Computed values

tetragonal PtS, at 7.5 GPa by GGA-PBEsol => change in volume -4.783 %
calcium carbide (CaC2) in I4/mmm, at 15 GPa by GGA-PBEsol => change in volume -16.07 %
hexagonal WO3 in P6/mmm, at 20 GPa by GGA-PBEsol => change in volume -8.951 %
θ-TaN, at 12 GPa by r²SCAN => change in volume -3.076 %
rubidium nitride (RbN3) in P4/mmm, at 8 GPa by r²SCAN => change in volume -19.93 %
hcp Cd in P63/mmc, at 1 GPa by r²SCAN => change in volume -1.925 %
B82 Ni2In, at 8 GPa by GGA-PBE => change in volume -5.143 %
AlBPSb in P3m1, at 9 GPa by GGA-PBEsol => change in volume -7.978 %